Simulation summary

Calculations on LiLa2Al3 (space group R-3m) with r2SCAN yield a lightness (L*) of 84, a color coordinate a* of -3, a CIELAB b* of 1 and a chroma C* of 3.
With HSE06, we obtain for the (100) surface of Mg4PdAl (space group I422) (13.4 Å film) a vacuum work function of 3.5 eV.
Calculations on tetragonal SrLa2Se4 (space group I-42d, tetragonal) (at T = 300 K) with r2SCAN+rVV10 yield a lattice contribution to the thermal conductivity parallel to a of 1.8 W/(m·K), a κ_lat (b axis) of 1.8 W/(m·K) and a lattice thermal conductivity along the c axis of 1.8 W/(m·K).
With PBEsol, we obtain for ZrAgAl2 (space group P4/mmm) a directionally averaged resistivity–mean free path product of 15.27 10⁻¹⁶ Ω m², a product of resistivity and electron mean free path in the ab plane of 19.06 10⁻¹⁶ Ω m², a ρλ along the c-axis of 10.92 10⁻¹⁶ Ω m², a polycrystalline Poisson's ratio ν (Hill average) of 0.264, a polycrystalline longitudinal sound velocity of 5.757 km s⁻¹ and a transverse elastic wave velocity in the polycrystal of 3.262 km s⁻¹.
With r2SCAN, we obtain for hexagonal ZrRhGa (space group P-62m, hexagonal) a DOS at the Fermi level of 0.59 per eV per atom.
With OFR2, we obtain for cubic BaSrCaFeO6 (space group F-43m, cubic) an atomic volume of 13 Å³/atom.
With r2SCAN+rVV10, we obtain for PbClF(001)/BaSe(100) a work of separation of 0.376 J m⁻², a minimum interfacial distance of 2.82 angstrom and an interface dipole barrier of 1.21 eV.
Calculations on Pb2SnSe2Te (space group P-3m1) (+4.5% biaxial strain in the (10-10) plane, other dimensions held) with PBEsol yield a minimum optical phonon frequency ω_min at the Γ point (imaginary modes negative) of -59.50 1/cm.